Simulation summary

Compound & Space group & System & Theory & Remark & Result \\
\hline
V$_2$Nb$_3$N$_5$ & P$\bar{6}$m2 & - & mBEEF & - & density of states N(E) averaged over approximately E$_F$ ± 0.2 eV 0.138 states/eV per atom \\
ordered Li$_2$S$_{0.5}$Se$_{0.5}$ & P4/mmm & - & DFT-HSE06 & - & theoretical largest E$_g$ near the Fermi energy 3.852 eV; theoretical energy of the lowest unoccupied state relative to the highest occupied state 3.852 eV \\
BaCuPdF$_6$ & C2 & - & DFT-r2SCAN & - & ΔE$_f$ -2.44 eV per atom \\
pentafluorophenylsilver & Cmcm & F-site S, site 8g at 0.24 0.4 0.25 & r²SCAN+rVV10 with HSE06 band edges & - & 0–0 transition energy for electron capture starting from charge state 0 2.26 eV; relaxation energy E$_{rel}$ (electron capture, initial charge 0) 0.42 eV; PL peak position for radiative electron capture by the 0 charge state 1.83 eV; FWHM at room temperature of the luminescence from electron capture by a centre of charge 0 0.40 eV \\
gallium(III) arsenide & - & complex of Ga-site Sn and As-site Si & DFT-HSE06 & - & total spin moment for q = 0 0 Bohr magnetons \\
Ca$_{10}$InNb$_5$O$_{24}$ & P1 & - & DFT-r2SCAN & - & V$_{zz}$(In) -2.41 ×10²¹ V/m²; asymmetry parameter η of the In EFG tensor 0.66; In quadrupolar coupling magnitude 44.9 MHz; highest ν$_{NQR}$(In) 7.22 MHz \\
Mg4YSc3Ir2 & Amm2 & -2.25% biaxial strain in the (010) plane & PET-OMAD-S (machine-learned potential) & - & volume 20.5 Å³/atom \\
Ti$_5$Ga$_2$Al & I4/mmm & - & DFT-r2SCAN & - & ratio of absorption cross-section to particle volume for a small sphere suspended in water at wavelengths of 400 to 700 nm 16 μm²/μm³; ratio of absorption cross-section to particle volume for a small sphere suspended in water at wavelengths of 700 to 1350 nm 5.0 μm²/μm³ \\
WTi$_3$Si$_3$Ge & Pm & - & DFT-r2SCAN & - & density of states N(E) averaged over approximately E$_F$ ± 0.2 eV 0.467 states/eV per atom \\
BaLa$_3$SbSi$_3$O$_{13}$ & P2$_1$ & temperature: 300 & DFT-HSE06 & - & phonon thermal conductivity along c at room temperature from Boltzmann transport calculations with the HSE06 hybrid functional 0.80 W m-1 K-1 \\
Pt$_7$InAs$_2$ & I4/mmm & - & DFT-r2SCAN & - & DOS at E$_F$ with SOC 0.29 per eV per atom \\
tetragonal Ir$_3$Si (001)/bcc Nb (100) junction & - & - & r²SCAN+rVV10 & - & work of interfacial separation 5.62 J m⁻²; minimum distance across the interface d$_{min}$ 2.61 angstrom; CPD 1.71 eV \\
copper cadmium germanium selenide & Pc & - & DFT-r2SCAN & - & Pugh ratio (K/G) 2.56; longitudinal speed of sound 4.11 km/s; transverse sound velocity 2.08 km/s; Debye sound velocity v$_D$ 2.33 km/s; Debye temperature T$_D$ 244 K; minimal lattice thermal conductivity (k$_{min}$) 0.57 W m-1 K-1 \\
γ-ZrNiH$_3$ & - & - & r²SCAN with spin–orbit coupling & The undoped crystal's own electrons and holes change the coefficient by 10 μV/K or more up to 10²¹ per cm³ at 300 K, up to 10²¹ at 600 K and up to 10²¹ at 900 K, and the second set's often at heavier doping and lower temperature too. Those values hang on the overlap, and on giving electrons and holes the same relaxation time. r2SCAN can close a real gap & S (undoped, τ ∝ 1/DOS, 300 K) -7 μV K⁻¹; S (undoped, τ ∝ 1/DOS, 600 K) -13 μV K⁻¹; S (undoped, τ ∝ 1/DOS, 900 K) -19 μV K⁻¹ \\
RbSbF$_5$ & P1 & (11$\bar{1}$) surface & r²SCAN+rVV10 & - & surface energy 0.28 J m⁻² \\
rutile germania & - & complex of a vacant Ge site and O-site F & DFT-r2SCAN & F_O–v_Ge(+1) can rearrange into a lower defect; the host may rearrange around F_O–v_Ge(+1); F_O–v_Ge can rearrange into a lower defect; v_Ge(0) can rearrange into a lower defect; the host may rearrange around v_Ge(0); v_Ge can rearrange into a lower defect & pairing energy ((F$_{\mathrm{O}}$–Va$_{\mathrm{Ge}}$)$^{1+}$ from F$_{\mathrm{O}}^{1+}$ + Va$_{\mathrm{Ge}}^{0}$, positive means attraction) 1.13 eV \\
CaAgCuSi2 & - & (100) film, about 8 Å thick, with Zn for the outermost Ag & DFT-r2SCAN & - & theoretical band-gap energy 0.00 eV \\
Ti$_3$SnO$_8$ & P2 & - & DFT-r2SCAN & - & stiffness matrix element C$_{46}$ -6.1 GPa \\
BCAO & R$\bar{3}$ & - & r²SCAN+U & - & mean atomic spin moment of cobalt including its induced spin density 3 Bohr magnetons \\
Yb$_2$MnS$_4$ & Fd$\bar{3}$m & - & DFT-r2SCAN & - & ratio of absorption cross-section to particle volume for a small sphere suspended in water at wavelengths of 400 to 700 nm 3.3 μm²/μm³; ratio of absorption cross-section to particle volume for a small sphere suspended in water at wavelengths of 700 to 1350 nm 9.2 μm²/μm³ \\
In$_7$PAs$_6$ & R3m & at 6 GPa & DFT-r2SCAN & - & theoretical band-gap energy 0.63 eV \\
C10H9F2N3O & P-1 & - & r²SCAN+rVV10 & - & electron density-of-states effective mass 5.7 m_e; effective density of states for electrons at room temperature 3.4e+20 cm⁻³; spacing of the two lowest CBs 0.01 eV; hole effective mass 19 m_e; m*$_{DOS}$,h 12 m_e; effective density of states in the valence band at room temperature 9.8e+20 cm⁻³ \\
Sb2SiO5 & Cmc21 & - & r²SCAN+rVV10 & - & volume 13.3 Å³/atom \\
RbBa$_2$BiO & P4/mmm & - & r²SCAN+rVV10 & - & V$_{zz}$(Rb) -10.1 ×10²¹ V/m²; asymmetry parameter η of the Rb EFG tensor 0.00; Rb quadrupolar coupling magnitude 32.5 MHz; highest ν$_{NQR}$(Rb) 16.3 MHz; V$_{zz}$(Ba) -19.0 ×10²¹ V/m²; asymmetry parameter η of the Ba EFG tensor 0.24 \\
Fr$_2$TlInF$_6$ & Fm$\bar{3}$m & neutral vacant In site, In-rich & DFT-r2SCAN & - & defect formation enthalpy ΔH$_f$ 8.79 eV \\
Bi7AlGe6O24 & R3 & - & r²SCANh & - & volume 15.2 Å³/atom \\
Ta$_2$NiIrPt$_2$Zn$_2$ & C222 & - & SevenNet-l3i5 (machine-learned potential) & - & volume 15.0 Å³/atom \\
Sr$_2$PaN$_3$ & Fddd & - & DFT-r2SCAN & - & average Bader charge of Sr 1.44 e; average Bader charge of Pa 2.48 e; average Bader charge of N -1.78 e \\
Ba$_2$Sr$_4$Sb$_3$O$_2$ & I4/mmm & - & r²SCAN+rVV10 & - & theoretical band-gap energy 0.00 eV \\
BeCN$_2$ & I$\bar{4}$m2 & at 10 GPa & DFT-HSE06 & - & theoretical band-gap energy 4.84 eV \\
monoclinic NdK$_3$As$_2$S$_8$ & C2/c, no. 15 & - & r²SCAN+rVV10 & - & stiffness matrix element C$_{46}$ 0.2 GPa \\
GaAlB2N4 & R3m & - & PET-OMAD-S (machine-learned potential) & - & minimum optical phonon frequency ω$_{min}$ at the Γ point (imaginary modes negative) 117.8 1/cm; average lattice thermal conductivity at room temperature 36.10 W m-1 K-1; 300 K lattice thermal conductivity (LTC) transverse to the c axis 44.41 W m-1 K-1; average κ$_L$ at room temperature (isotopically pure) 37.57 W m-1 K-1 \\